Within r2SCAN+U, CeCs$_{2}$I$_{6}$Rb [#87] (remark: the magnetic order is undecided) is found to have a magnetization M of 0.10 μ_B/atom.